First-principles data

GeWO4 [P213] by r²SCAN → enthalpy of formation -1.9 eV/atom
rhombohedral TiScBr₆ [R3̄] by PET-OMat-S (machine-learned potential) → enthalpy of formation -1.5 eV/atom
cubic (NH₄)₂TcCl₆ [Fm3̄m] by r²SCAN+rVV10 → enthalpy of formation -0.9 eV/atom
tetragonal MgNi₄As₂ [P4₂/mnm] by r²SCAN → enthalpy of formation -0.3 eV/atom
Co3Ni3Cu2 [Pmm2], 1 + 1 superlattice by GGA-PBEsol → enthalpy of formation 0.1 eV/atom
monoclinic TiSi₃₉C₄₀ [Pm] by HSE → enthalpy of formation -0.3 eV/atom
tetragonal CrNbO₅ [P4/n] by r²SCAN+U+rVV10 → enthalpy of formation -2.3 eV/atom
hexagonal In₄SiC₄ [P6₃mc] by GGA-PBEsol → enthalpy of formation 0.9 eV/atom
Ir6SiGe [I-42m] by GGA-PBEsol → enthalpy of formation -0.3 eV/atom
tetragonal TaPd₆Te [P4/mmm] by r²SCAN → enthalpy of formation -0.4 eV/atom
monoclinic Ba₆YCu₃O₁₁ [Cm] by r²SCAN → enthalpy of formation -2.3 eV/atom
TlF3 [Im-3] by r²SCAN → enthalpy of formation -2.0 eV/atom; vs expt.: TlF3 (Pnma): formation enthalpy -136.9 kcal/mol (298 K)
rhombohedral Pt₃Se₈ [R3̄] by HSE → enthalpy of formation -0.2 eV/atom
Ba4SnH10 [I4/m] by HSE → enthalpy of formation -0.3 eV/atom
cubic Y₂AuAg [Fm3̄m] by WC → enthalpy of formation -0.6 eV/atom
monoclinic Cu₂ZrTeS₂ [C2/m] by r²SCAN → enthalpy of formation -0.9 eV/atom